Simulation summary

Crystal & Symmetry & Functional & Remark & Result \\
\hline
Sc$_2$P & Pnma, no. 62 & DFT (r2SCAN) & - & total magnetic moment per formula unit 0.37 μB \\
GdIr$_3$Pt$_2$ & P6/mmm, no. 191 & DFT-PBEsol & another spin order may be lower & total spin moment 6.87 μB/formula unit \\
HfZr2TiO8 & P21 & r2SCAN+rVV10 & - & net magnetic moment 0.00 μB per formula unit \\
Sc4NiGa & P21/m & DFT (r2SCAN) & - & net magnetic moment 0.00 μB per formula unit \\
Zn2Ni2O5 & C2/m & r2SCAN+U & - & magnetic moment 2.00 μB/formula unit \\
Be7SiN6 & Pc & DFT (r2SCAN) & - & net magnetic moment 0.00 μB per formula unit \\
LiMoO3 & R3c & DFT-PBEsol & - & magnetic moment 0.00 μB/formula unit \\
SrPr$_2$Sc$_2$O$_7$ & I4/mmm, no. 139 & GAM & other calculations of this phase find no net moment & total spin moment 4.00 μB per formula unit \\
Rb$_2$KSc(BO$_3$)$_2$ & P-3m1, no. 164 & hybrid DFT (HSE06) & - & total magnetic moment 0.00 μB/formula unit \\
CuMoO4 & P2/c & DFT (r2SCAN) & other calculations of this phase find no net moment & net moment 1.00 μB/formula unit \\
CaFe3O4 & Pm-3m & rSCAN & another spin order may be lower & net magnetic moment 12.0 μB per formula unit \\
Cs2RbBiF6 & P21/c & DFT (r2SCAN) & - & magnetic moment per formula unit 0.00 μB \\
MgCr$_2$Se$_4$ & Fd-3m, no. 227 & DFT (r2SCAN) & - & total magnetic moment per formula unit 6.00 μ_B \\
MgZrO3 & R3c & DFT (r2SCAN) & - & magnetic moment 0.00 μB per formula unit \\
Sr3Nb2O7 & Cmcm & DFT (r2SCAN) & - & total spin moment 0.00 μB/formula unit \\
USbSe & P4/nmm, no. 129 & TASK & - & magnetic moment per formula unit 2.81 μB \\
LuZnAlGe$_2$ & P3m1, no. 156 & DFT (r2SCAN) & - & magnetic moment 0.00 μB/formula unit \\
Hf$_3$ZnC$_2$ & P6$_3$/mmc, no. 194 & DFT (r2SCAN) & - & magnetic moment per formula unit 0.00 μB \\
Be$_2$TeSe & P-4m2, no. 115 & HSEsol & - & magnetic moment 0.00 μB/formula unit \\
V$_2$CoPd & P4/mmm, no. 123 & DFT (r2SCAN) & - & magnetic moment per formula unit 0.00 μB \\
Li$_2$V$_2$O$_5$ & C2/m, no. 12 & DFT (r2SCAN) & the magnetic order is undecided & total magnetic moment 2.00 μB/formula unit \\
disodium sulfite & P-3, no. 147 & r2SCAN+rVV10 & - & magnetic moment per formula unit 0.00 μB \\
VNiGe & Pnma, no. 62 & DFT (r2SCAN) & - & magnetic moment 0.00 μB per formula unit \\
ZrCrMn & Pm, no. 6 & DFT (r2SCAN) & - & net magnetic moment 0.02 μB per formula unit \\
Cr2Cu5Ni & I4/mmm & hybrid DFT (HSE06) & another spin order may be lower & net magnetic moment 9.39 μB/formula unit \\
Ti$_5$Mn$_4$Pt & P4/mmm, no. 123 & DFT (r2SCAN) & - & net magnetic moment 0.00 μB per formula unit \\
W$_2$S$_5$ & P3, no. 143 & r2SCAN+rVV10 & - & magnetic moment per formula unit 0.00 μB \\
CaBiOBr2F & P4/nmm & DFT (r2SCAN) & - & total spin moment 0.00 μB/formula unit \\
Li$_6$Mo$_2$Te$_3$Se$_4$ & C2, no. 5 & r2SCAN+rVV10 & - & magnetic moment 0.00 μB/formula unit \\
LiEuPSe4 & Ama2 & r2SCAN+rVV10 & - & magnetic moment 0.00 μB per formula unit \\
MnCo$_2$PtNi$_4$ & P-4m2, no. 115 & DFT (r2SCAN) & another spin order may be lower & magnetic moment 10.42 μB/formula unit \\
CaMg$_4$Sn$_2$ & R-3m, no. 166 & DFT (r2SCAN) & - & total magnetic moment 0.00 μB per formula unit \\